Within r2SCAN meta-GGA, CaLaMg₂Au₄ (P4/mmm) is found to have a nearest neighbours (Ca–Au) of 3.00 Å, a nearest neighbours (Mg–Au) of 3.00 Å and a nearest neighbours (La–Au) of 3.11 Å.
ZrRhPdGa (F4̄3m) was studied in r2SCAN meta-GGA, where its states at the Fermi level per eV per atom of its element (Zr 4d) equals 0.63, its states at the Fermi level per eV per atom of its element (Rh 4d) equals 0.80, its states at the Fermi level per eV per atom of its element (Pd 4d) equals 0.39, its states at the Fermi level per eV per atom of its element (Ga 4s) equals 0.044 and its states at the Fermi level per eV per atom of its element (Ga 4p) equals 0.55.
Within r2SCAN+rVV10, amorphous Si60H19N11C10 at 2.290 g/cm³ (remark: a learned potential made the glass; the alloy has partly unmixed; this method failed its lab check; its conductivities tend to be low) is found to have a Allen-Feldman thermal conductivity (100 K) of 0.376 W/(m K), a Allen-Feldman thermal conductivity (150 K) of 0.510 W/(m K), a Allen-Feldman thermal conductivity (200 K) of 0.591 W/(m K), a Allen-Feldman thermal conductivity (250 K) of 0.641 W/(m K), a Allen-Feldman thermal conductivity (400 K) of 0.711 W/(m K) and a Allen-Feldman thermal conductivity (500 K) of 0.730 W/(m K).
Sr on Hf's site next to Y on Zr's site in HfZrO4 (Pc) (an ordered alloy) was studied in HSE06 hybrid DFT (remark: the host may rearrange around Sr_Hf–Y_Zr(0)), where its binding energy (positive if they attract) (between neutral defects) equals 0.34 eV.
Within r2SCAN+SOC, NbO2 (I41/a) (remark: The undoped crystal's own electrons and holes change the coefficient by 10 μV/K or more up to 10¹⁹ per cm³ at 600 K and up to 10²⁰ at 900 K, and the second set's often at heavier doping and lower temperature too. Those values, of which some even have their sign reversed, hang on the gap, and on giving electrons and holes the same relaxation time. r2SCAN usually makes a gap too narrow. HSE06 gives these bands a gap of 1.27 eV) is found to have a undoped Seebeck coefficient (300 K) of -584 μV/K, a undoped Seebeck coefficient (600 K) of -363 μV/K and a undoped Seebeck coefficient (900 K) of -282 μV/K.
Within r2SCAN+rVV10, NaIn₂PaSe₄ (P2/m) is found to have a mean Bader basin volume (Na) of 9.4 Å³, a mean Bader basin volume (In) of 28.3 Å³, a mean Bader basin volume (Pa) of 20.5 Å³ and a mean Bader basin volume (Se) of 34.4 Å³.
YSc2MgCu4 (R-3m) was studied in r2SCAN meta-GGA, where its field gradient Vzz (Mg) equals -0.12 ×10²¹ V/m², its field gradient's asymmetry (Mg) equals 0.00, its quadrupole coupling size (Mg) equals 0.560 MHz and its highest NQR line (Mg) equals 0.168 MHz.
Within PBEsol+DMFT, CoPt2Cu4 (Immm) is found to have a largest lasting moment of a d shell in the paramagnet of 1.661 μB and a largest instantaneous moment of a d shell of 1.870 μB.